Crystal & Space group & Case & Theory & Result \\
\hline
tetragonal LaRhGa4Ge2 & No. 123 & - & r2SCAN, harmonic & ratio of the lowest phonon gap's upper edge to its lower (1 if there is no gap) by r2SCAN 1.15; zero-point energy by r2SCAN 26.1 meV per atom; vibrational entropy at 298 K by r2SCAN 304.0 J/(mol K) \\
tetragonal Ru2CrAl & No. 123 & - & DFT-r2SCAN & energy above hull 44 meV/atom; cohesive energy 5.25 eV/atom; states at Fermi level 0.94 per eV per atom; unenhanced Sommerfeld coefficient 8.92 mJ/(mol K²); density 8.83 g/cm³ \\
VCo6Ge & P4/mmm & -1.5% biaxial strain in the (001) plane & PBEsol+DMFT & electronic heat capacity coefficient γ 56.240 mJ/(mol K²) \\
Co2Pt2Ni3 & R-3m & - & PBEsol+DMFT & electronic heat capacity coefficient γ 139.30 mJ/(mol K²) \\
tetragonal Hf2ZrAl & No. 123 & - & DFT-r2SCAN & energy above hull 31 meV/atom; cohesive energy 5.76 eV/atom; states at Fermi level 0.77 per eV per atom; unenhanced Sommerfeld coefficient 7.24 mJ/(mol K²); density 9.65 g/cm³; formation energy with spin-orbit coupling -0.260 eV/atom \\
tetragonal ScNbSi & No. 129 & - & PBEsol+DMFT & electronic heat capacity coefficient γ 9.978 mJ/(mol K²) \\
hexagonal ZrMoP & No. 189 & - & DFT-r2SCAN & isochoric heat capacity (50 K) 9.3 J/(mol K); isochoric heat capacity (100 K) 33.6 J/(mol K); isochoric heat capacity (200 K) 58.2 J/(mol K); isochoric heat capacity (298 K) 66.6 J/(mol K); isochoric heat capacity (600 K) 72.6 J/(mol K); isochoric heat capacity (1000 K) 74.1 J/(mol K) \\
Cs3Fe2I8 & C2/m & - & r2SCAN+U+rVV10 & energy above hull 52 meV/atom; states at Fermi level 0.20 per eV per atom; unenhanced Sommerfeld coefficient 6.1 mJ/(mol K²); density 4.25 g/cm³; formation energy with spin-orbit coupling -0.994 eV/atom \\
Tb3Al & P63/mmc & - & r2SCAN, harmonic, at constant volume & harmonic heat capacity at 298 K by r2SCAN 96.8 J/(mol K) \\
rhombohedral Nb2Fe3Co & No. 166 & - & DFT-r2SCAN & energy above hull 59 meV/atom; cohesive energy 5.30 eV/atom; states at Fermi level 0.84 per eV per atom; unenhanced Sommerfeld coefficient 11.88 mJ/(mol K²); density 8.38 g/cm³ \\
Au5Sn alloyed with Cu at 4 of 20 Au positions & - & - & DFT-r2SCAN & volume change on forming from the elements -3.98 %; heat of formation -0.0268 eV/atom; energy above competing phases 0.0559 eV/atom \\
Ca2Rh3As2 & C2/m & - & DFT-r2SCAN & energy above hull 102 meV/atom; cohesive energy 4.53 eV/atom; states at Fermi level 0.59 per eV per atom; unenhanced Sommerfeld coefficient 9.66 mJ/(mol K²); density 6.88 g/cm³ \\